Computed values

Q: What does r2SCAN+SOC give for orthorhombic TcBr3 (space group No. 59)?
A: The orbital moment μ_L of Tc for spins parallel to [0.11 1 0] is 0.025 μB and the Tc orbital magnetic moment (spin quantization axis along c) is 0.025 μB.

Task: estimate the r2SCAN+SOC result for VMnRuGa (space group P4mm).
Answer: V orbital magnetic moment (spin quantization axis along c) 0.008 μB and orbital moment μ_L of V for spins parallel to the a axis -0.013 μB

Q: What does r2SCAN+SOC give for CoRuRh4 (space group Pmmm)?
A: The Co orbital magnetic moment (spin quantization axis along c) is 0.094 μB and the μ_orb of Co (spins ∥ b) is 0.088 μB.

Task: estimate the r2SCAN+SOC result for monoclinic Na2MnAsO7C (space group No. 11).
Answer: orbital moment μ_L of Mn for spins parallel to [1 0 −0.29] -0.023 μB

Q: What does r2SCAN+SOC give for SrFe2OS2 (space group Pmmn)?
A: The μ_orb of Fe (spins ∥ b) is 0.051 μB and the orbital moment μ_L of Fe for spins parallel to [−0.92 0 1] is 0.040 μB.

Q: What does r2SCAN+SOC give for CrFe2Ru (space group P4/mmm)?
A: The Cr orbital magnetic moment (spin quantization axis along c) is -0.018 μB and the orbital moment μ_L of Cr for spins parallel to the a axis is -0.017 μB.

Q: What does r2SCAN+SOC give for monoclinic FeMnTe4 (space group No. 10)?
A: The μ_orb of Mn (spins ∥ b) is 0.051 μB and the μ_orb of Fe (spins ∥ b) is 0.113 μB.

Q: What does r2SCAN+SOC give for rhombohedral CsCrN6H18Cl4O8 (space group No. 148)?
A: The Cr orbital magnetic moment (spin quantization axis along c) is -0.021 μB and the orbital moment μ_L of Cr for spins parallel to the a axis is -0.021 μB.

Task: estimate the r2SCAN+SOC result for rhombohedral V3Mn3Se8 (space group No. 166).
Answer: V orbital magnetic moment (spin quantization axis along c) -0.052 μB and orbital moment μ_L of V for spins parallel to the a axis -0.045 μB

Q: What does r2SCAN+SOC give for orthorhombic Pd6Ni2Co (space group No. 69)?
A: The orbital moment μ_L of Co for spins parallel to the a axis is 0.083 μB and the orbital moment μ_L of Ni for spins parallel to the a axis is 0.075 μB.

Q: What does r2SCAN+SOC give for tetragonal Co4NbTi5 (space group No. 123)?
A: The Nb orbital magnetic moment (spin quantization axis along c) is -0.004 μB and the orbital moment μ_L of Nb for spins parallel to the a axis is 0.001 μB.

Task: estimate the r2SCAN+SOC result for orthorhombic Fe3Cr (space group No. 65).
Answer: orbital moment μ_L of Cr for spins parallel to the a axis -0.011 μB and Cr orbital magnetic moment (spin quantization axis along c) 0.001 μB

Q: What does r2SCAN+SOC give for tetragonal CrWTi (space group No. 107)?
A: The Ti orbital magnetic moment (spin quantization axis along c) is -0.004 μB, the W orbital magnetic moment (spin quantization axis along c) is -0.016 μB, the Cr orbital magnetic moment (spin quantization axis along c) is 0.018 μB, the orbital moment μ_L of Ti for spins parallel to the a axis is -0.001 μB, the orbital moment μ_L of W for spins parallel to the a axis is -0.010 μB and the orbital moment μ_L of Cr for spins parallel to the a axis is 0.000 μB.

Q: What does r2SCAN+SOC give for tetragonal Ag2PtNi (space group No. 99)?
A: The Ni orbital magnetic moment (spin quantization axis along c) is 0.053 μB and the Pt orbital moment for magnetization along [110] is 0.087 μB.

Q: What does r2SCAN+SOC give for orthorhombic IrNiCo (space group No. 63)?
A: The orbital moment μ_L of Ni for spins parallel to the a axis is 0.039 μB, the μ_orb of Co (spins ∥ b) is 0.098 μB and the μ_orb of Ni (spins ∥ b) is 0.052 μB.

Task: estimate the r2SCAN+SOC result for monoclinic VMnO4 (space group No. 12).
Answer: orbital moment μ_L of Mn for spins parallel to [0.20 0 1] -0.023 μB, orbital moment μ_L of V for spins parallel to [0.20 0 1] -0.002 μB and μ_orb of V (spins ∥ b) -0.002 μB

Q: What does r2SCAN+SOC give for orthorhombic Ir3Co3Ta2 (space group No. 47)?
A: The orbital moment μ_L of Ta for spins parallel to the a axis is -0.008 μB and the μ_orb of Ta (spins ∥ b) is -0.006 μB.

Q: What does r2SCAN+SOC give for Heusler SnMnCu2?
A: The orbital moment μ_L of Cu for spins parallel to the a axis is 0.004 μB and the orbital moment μ_L of Mn for spins parallel to the a axis is 0.009 μB.

Task: estimate the r2SCAN+SOC result for cubic PtPd6Mn (space group No. 225).
Answer: orbital moment μ_L of Mn for spins parallel to the a axis 0.005 μB, orbital moment μ_L of Pd for spins parallel to the a axis 0.021 μB and orbital moment μ_L of Pt for spins parallel to the a axis 0.127 μB